DFT results

Task: estimate the r2SCAN meta-GGA result for tetragonal InScSn2 (P4/mmm, #123).
Answer: mean atoms-in-molecules (AIM) charge on Sc 1.43 e, mean atoms-in-molecules (AIM) charge on In -0.24 e and mean atoms-in-molecules (AIM) charge on Sn -0.60 e

Task: estimate the r2SCAN meta-GGA result for rhombohedral ScAlO3 (scandium aluminate) (R-3, #148).
Answer: mean atoms-in-molecules (AIM) charge on Sc 2.08 e, mean atoms-in-molecules (AIM) charge on Al 2.59 e and mean atoms-in-molecules (AIM) charge on O -1.56 e

Task: estimate the r2SCAN meta-GGA result for orthorhombic K2P4Zn5 (Cmcm, #63).
Answer: mean atoms-in-molecules (AIM) charge on K 0.78 e, mean atoms-in-molecules (AIM) charge on Zn 0.62 e and mean atoms-in-molecules (AIM) charge on P -1.16 e

Q: What does r²SCAN+rVV10 give for rhombohedral Br8CaRb3Tl3 (R-3m, #166)?
A: The mean atoms-in-molecules (AIM) charge on Rb is 0.84 e, the mean atoms-in-molecules (AIM) charge on Tl is 0.68 e, the mean atoms-in-molecules (AIM) charge on Ca is 1.57 e and the mean atoms-in-molecules (AIM) charge on Br is -0.77 e.